{"compound": "ZrPd4Au7", "space_group": "P-1, no. 2", "method": "r2SCAN meta-GGA", "product of resistivity and electron mean free path along the least favourable axis [×10⁻¹⁶ Ω m²]": 20.8}
{"compound": "Mg7Ga", "space_group": "I4/mmm", "method": "r2SCAN meta-GGA", "product of resistivity and electron mean free path along the least favourable axis [×10⁻¹⁶ Ω m²]": 13.6}
{"compound": "BaPdBi", "space_group": "P-6m2, no. 187", "method": "r2SCAN+rVV10", "product of resistivity and electron mean free path along the least favourable axis [×10⁻¹⁶ Ω m²]": 42.1}
{"compound": "V3MnFe", "space_group": "C2/m", "method": "r2SCAN meta-GGA", "product of resistivity and electron mean free path along the least favourable axis [×10⁻¹⁶ Ω m²]": 10.9, "spin polarization of the current [%]": -54}
{"compound": "Sc2MgZn5", "space_group": "Amm2, no. 38", "method": "r2SCAN meta-GGA", "product of resistivity and electron mean free path along the least favourable axis [×10⁻¹⁶ Ω m²]": 17.1}
{"compound": "La5Au2Si2", "space_group": "Cmce, no. 64", "method": "r2SCAN meta-GGA", "product of resistivity and electron mean free path along the least favourable axis [×10⁻¹⁶ Ω m²]": 37.6}
{"compound": "In8Ga3Bi2", "space_group": "C2/m, no. 12", "method": "r2SCAN meta-GGA", "product of resistivity and electron mean free path along the least favourable axis [×10⁻¹⁶ Ω m²]": 15.9}
{"compound": "La5Rh15B4", "space_group": "P4/mmm, no. 123", "method": "r2SCAN meta-GGA", "product of resistivity and electron mean free path along the least favourable axis [×10⁻¹⁶ Ω m²]": 30.3, "spin polarization of the current [%]": -9}
{"compound": "La2Zn5Si", "space_group": "Cmcm, no. 63", "method": "r2SCAN meta-GGA", "product of resistivity and electron mean free path along the least favourable axis [×10⁻¹⁶ Ω m²]": 36.2}
{"compound": "W5Rh6Pt", "space_group": "Immm, no. 71", "method": "r2SCAN meta-GGA", "product of resistivity and electron mean free path along the least favourable axis [×10⁻¹⁶ Ω m²]": 23.0}
{"compound": "W2CoIr5", "space_group": "Amm2, no. 38", "method": "r2SCAN meta-GGA", "product of resistivity and electron mean free path along the least favourable axis [×10⁻¹⁶ Ω m²]": 27.5}
{"compound": "BaYMg2", "space_group": "P4/mmm, no. 123", "method": "r2SCAN meta-GGA", "product of resistivity and electron mean free path along the least favourable axis [×10⁻¹⁶ Ω m²]": 27.8, "spin polarization of the current [%]": -9}